* Rb4Pt2S2TeSe (Cm): DFT-HSE06 calculated minimum vertical band gap 2.530 eV, hole effective mass (harmonic mean over directions) 0.953 m_e
* Sc2Sn (#194): the RPA on formation and cohesion (on r²SCAN's orbitals) (remark: from white Sn) RPA-calculated E_form -0.54 eV/atom
* C4H7BrINTe2 (#9), under an applied pressure of 6 GPa: r²SCAN+D4 volume 12.6 Å³ per atom
* Hg2Pb3SnTe6 (#65): DFT-r2SCAN DOS within ~0.4 eV of EF 0.305 states/eV per atom
* CrK3MnO8 (#160): DFT-r2SCAN rms vibrational amplitude of potassium along a single axis at T = 298 K 0.155 angstrom, rms vibrational amplitude of manganese along a single axis at T = 298 K 0.122 angstrom, rms vibrational amplitude of chromium along a single axis at T = 298 K 0.111 angstrom, rms vibrational amplitude of oxygen along a single axis at T = 298 K 0.169 angstrom
* Cu2ScO4 (C2/c): DFT-HSE06 calculated bandgap 1.92 eV
* CrRh8 (#139): DFT-r2SCAN unscreened Drude plasma energy 7.12 eV, minimum unscreened plasma energy over polarizations 7.02 eV, lowest plasmon frequency 9.31 eV, localised surface plasmon Q factor (−ε1/ε2) for 633 nm light 0.90, solar absorptivity of the opaque material 20 %, luminous transmittance T_lum for a 10 nm thin film 11 %
* infinite-layer LaNiO2, T/K = 300: r²SCAN+U 100 × F_cubic/F_harmonic at classical thermal displacements 19, four-phonon scattering as a percentage of all scattering of heat-carrying phonons 9, coherence contribution to lattice thermal conductivity in percent 4
* orthorhombic Ca2Ge, electrons as charge carriers: HSE06+SOC Seebeck coefficient (1e+18 cm⁻³ doping, 300 K) -367 μV K⁻¹, Seebeck coefficient (1e+19 cm⁻³ doping, 300 K) -183 μV K⁻¹, Seebeck coefficient (1e+20 cm⁻³ doping, 300 K) -90 μV K⁻¹, Seebeck coefficient (1e+21 cm⁻³ doping, 300 K) -36 μV K⁻¹
* NbSe5V (#5): DFT-PBEsol calculated bandgap 0.00 eV
* CsFeH6MgRb (#156): DFT-HSE06 volume 15.8 Å³ per atom
* wurtzite AsGa, p-type conduction: r²SCAN+SOC (remark: The undoped crystal's own electrons and holes change the coefficient by 10 μV/K or more up to 10¹⁸ per cm³ at 900 K, and the second set's often at heavier doping and lower temperature too. Those values hang on the gap, and on giving electrons and holes the same relaxation time. r2SCAN usually makes a gap too narrow. HSE06 gives these bands a gap of 1.23 eV) peak relaxation-time-normalized power factor at 300 K with S at least 100 μV K⁻¹ in absolute value 3.8 ×10¹⁰ W/(m K² s), peak relaxation-time-normalized power factor at 600 K with S at least 100 μV K⁻¹ in absolute value 13 ×10¹⁰ W/(m K² s), peak relaxation-time-normalized power factor at 900 K with S at least 100 μV K⁻¹ in absolute value 32 ×10¹⁰ W/(m K² s)
* Bi2S5Sn2 (#164), (0001) slab: r²SCAN+rVV10 surface energy σ 0.14 J/m²
* a-Si0.761N0.239:H (8 at.% H, mass density 2.144 g cm⁻³): r²SCAN+rVV10 (remark: a learned potential made the glass; this method failed its lab check; its conductivities tend to be low) thermal conductivity (Allen-Feldman, 300 K) 0.641 W/m·K, thermal diffusivity at 300 K 0.394 mm²/s
* LiSrInF6 (P312): r²SCAN+SOC spin-splitting energy ΔE (VB) 6 meV, CB spin splitting 0.00 meV
* Hf2Se3Te3Zr (#156): HSE03 DOS within ~0.2 eV of EF 0.131 states/eV per atom
* Cl4Cs2I2Pd (#139): r²SCAN+rVV10 Bader volume averaged over Cs sites 37.3 Å3, Bader volume averaged over Pd sites 15.4 Å3, Bader volume averaged over I sites 40.2 Å3, Bader volume averaged over Cl sites 29.4 Å3
* Ga5Lu3O12 garnet: DFT-r2SCAN 4p-projected electron count per Ga site in the occupied bands 0.8, mean energy of the filled gallium 4p states measured from the valence band edge -3.18 eV, 2p-projected electron count per O site in the occupied bands 5.0, mean energy of the filled oxygen 2p states measured from the valence band edge -2.02 eV
* BaNaO6WY (#216): DFT-r2SCAN mean Bader effective charge QB of Na 0.91 e, mean Bader effective charge QB of Ba 1.60 e, mean Bader effective charge QB of Y 2.23 e, mean Bader effective charge QB of W 3.17 e, mean Bader effective charge QB of O -1.32 e
* Pd2Cu5Ag (I4/mmm): DFT-r2SCAN plasma frequency 6.81 eV, Fermi velocity vF (rms) 8.62 ×10⁵ m/s, product of resistivity and mean free path 9.80 ×10⁻¹⁶ Ω m², smallest intraband plasma frequency 6.66 eV, max. plasma freq. 7.10 eV, ρλ along the most favorable axis 9.11 ×10⁻¹⁶ Ω m²
* BaO7Pr2Sc2 (#136), O monovacancy, Wyckoff position 8j (0.31, 0.31, 0.29): DFT-HSE06 (remark: further charges may be stable; 4f levels left out) (2+/1+) defect level above the top of the valence band 3.13 eV, (2+/1+) defect level below the bottom of the conduction band 2.05 eV, (1+/0) defect level above the top of the valence band 4.00 eV, (1+/0) defect level below the bottom of the conduction band 1.18 eV
* Cl6Cs2LiNi (#164): DFT-r2SCAN average on-site plus induced spin moment μs per Ni 1 Bohr magnetons
* InPd2Sc6 (#71): DFT-r2SCAN orbital-resolved DOS at EF for Sc 3d (eV⁻¹ per Sc atom) 0.88, orbital-resolved DOS at EF for Pd 4d (eV⁻¹ per Pd atom) 0.086, orbital-resolved DOS at EF for In 5s (eV⁻¹ per In atom) 0.011, orbital-resolved DOS at EF for In 5p (eV⁻¹ per In atom) 0.17
* KLiSn2Te3 (Pmn21): r²SCANh calculated bandgap 0.77 eV